According to r²SCAN, FeCuAl₂ (space group P4/mmm, No. 123) has a plasma frequency of 4.22 eV, a rms Fermi velocity of 4.50 ×10⁵ m/s, a resistivity times mean free path of 13.3 ×10⁻¹⁶ Ω m², a lowest plasma frequency of 4.08 eV, a highest plasma frequency of 4.47 eV and a resistivity times mean free path along best axis of 12.5 ×10⁻¹⁶ Ω m². According to r²SCAN, CeCoGe₃ (space group I4mm, No. 107) has a plasma frequency of 2.34 eV, a rms Fermi velocity of 3.04 ×10⁵ m/s, a resistivity times mean free path of 29.6 ×10⁻¹⁶ Ω m², a lowest plasma frequency of 2.19 eV, a highest plasma frequency of 2.61 eV and a resistivity times mean free path along best axis of 24.4 ×10⁻¹⁶ Ω m². At the r²SCAN level, La2Mg5 (space group Ibam) shows a plasma frequency of 1.71 eV, a rms Fermi velocity of 2.66 ×10⁵ m/s, a resistivity times mean free path of 49.4 ×10⁻¹⁶ Ω m², a lowest plasma frequency of 1.67 eV, a highest plasma frequency of 1.74 eV and a resistivity times mean free path along best axis of 48.4 ×10⁻¹⁶ Ω m². At the r²SCAN+rVV10 level, Y₄AuPTe₂ (space group P2/m, No. 10) shows a plasma frequency of 2.53 eV, a rms Fermi velocity of 3.28 ×10⁵ m/s, a resistivity times mean free path of 27.1 ×10⁻¹⁶ Ω m², a lowest plasma frequency of 2.38 eV, a highest plasma frequency of 2.77 eV and a resistivity times mean free path along best axis of 23.4 ×10⁻¹⁶ Ω m². According to r²SCAN, TaIr₂Ge₂ (space group Pnnm, No. 58) has a plasma frequency of 1.87 eV, a rms Fermi velocity of 2.11 ×10⁵ m/s, a resistivity times mean free path of 38.1 ×10⁻¹⁶ Ω m², a lowest plasma frequency of 0.73 eV, a highest plasma frequency of 2.95 eV and a resistivity times mean free path along best axis of 18.4 ×10⁻¹⁶ Ω m². According to r²SCAN, Pd₅Cu₃ (space group Fmmm, No. 69) has a plasma frequency of 4.86 eV, a rms Fermi velocity of 4.10 ×10⁵ m/s, a resistivity times mean free path of 10.4 ×10⁻¹⁶ Ω m², a lowest plasma frequency of 4.00 eV, a highest plasma frequency of 5.34 eV and a resistivity times mean free path along best axis of 8.91 ×10⁻¹⁶ Ω m². According to r²SCAN, NbAgZn₂ (space group P4/mmm, No. 123) has a plasma frequency of 5.37 eV, a rms Fermi velocity of 7.09 ×10⁵ m/s, a resistivity times mean free path of 13.2 ×10⁻¹⁶ Ω m², a lowest plasma frequency of 4.29 eV, a highest plasma frequency of 5.83 eV and a resistivity times mean free path along best axis of 11.4 ×10⁻¹⁶ Ω m². According to r²SCAN, ScHfZr4Si4 (space group P4/m) has a plasma frequency of 2.69 eV, a rms Fermi velocity of 2.93 ×10⁵ m/s, a resistivity times mean free path of 20.9 ×10⁻¹⁶ Ω m², a lowest plasma frequency of 2.41 eV, a highest plasma frequency of 3.18 eV and a resistivity times mean free path along best axis of 15.4 ×10⁻¹⁶ Ω m². At the r²SCAN level, Ca₃AgAu₃ (space group Imm2, No. 44) shows a plasma frequency of 4.29 eV, a rms Fermi velocity of 6.32 ×10⁵ m/s, a resistivity times mean free path of 18.5 ×10⁻¹⁶ Ω m², a lowest plasma frequency of 3.59 eV, a highest plasma frequency of 4.95 eV and a resistivity times mean free path along best axis of 15.2 ×10⁻¹⁶ Ω m². At the r²SCAN level, La₂LuSi₂ (space group P4/mbm, No. 127) shows a plasma frequency of 2.37 eV, a rms Fermi velocity of 2.83 ×10⁵ m/s, a resistivity times mean free path of 26.6 ×10⁻¹⁶ Ω m², a lowest plasma frequency of 2.35 eV, a highest plasma frequency of 2.41 eV and a resistivity times mean free path along best axis of 25.7 ×10⁻¹⁶ Ω m². According to r²SCAN, Ho2Co2Al (space group Immm) has a plasma frequency of 2.45 eV, a rms Fermi velocity of 2.46 ×10⁵ m/s, a resistivity times mean free path of 21.8 ×10⁻¹⁶ Ω m², a lowest plasma frequency of 2.21 eV, a highest plasma frequency of 2.70 eV and a resistivity times mean free path along best axis of 19.1 ×10⁻¹⁶ Ω m². According to r²SCAN, Cu₂ZnGa (space group Fm3̄m, No. 225) has a plasma frequency of 8.64 eV, a rms Fermi velocity of 14.4 ×10⁵ m/s and a resistivity times mean free path of 9.49 ×10⁻¹⁶ Ω m². At the r²SCAN level, V2Ga (space group Pnma) shows a plasma frequency of 3.17 eV, a rms Fermi velocity of 3.16 ×10⁵ m/s, a resistivity times mean free path of 16.4 ×10⁻¹⁶ Ω m², a lowest plasma frequency of 2.31 eV, a highest plasma frequency of 3.85 eV and a resistivity times mean free path along best axis of 11.1 ×10⁻¹⁶ Ω m². At the r²SCAN level, Ti₂Al (space group P6₃/mmc, No. 194) shows a plasma frequency of 3.19 eV, a rms Fermi velocity of 2.57 ×10⁵ m/s, a resistivity times mean free path of 13.1 ×10⁻¹⁶ Ω m², a lowest plasma frequency of 2.85 eV, a highest plasma frequency of 3.77 eV and a resistivity times mean free path along best axis of 10.0 ×10⁻¹⁶ Ω m². According to r²SCAN, Hf₃Co₂Cu (space group Cmmm, No. 65) has a plasma frequency of 4.15 eV, a rms Fermi velocity of 4.73 ×10⁵ m/s, a resistivity times mean free path of 14.7 ×10⁻¹⁶ Ω m², a lowest plasma frequency of 3.93 eV, a highest plasma frequency of 4.41 eV and a resistivity times mean free path along best axis of 12.4 ×10⁻¹⁶ Ω m². At the r²SCAN level, NiPdZnGa (space group F4̄3m, No. 216) shows a plasma frequency of 7.37 eV, a rms Fermi velocity of 7.89 ×10⁵ m/s and a resistivity times mean free path of 7.30 ×10⁻¹⁶ Ω m².